NiMoO3 (space group P-1)
functional: r2SCAN
theoretical density: 6.52 g cm⁻³
energy relative to competing phases: 57 meV atom⁻¹
atomisation energy per atom: 5.44 eV atom⁻¹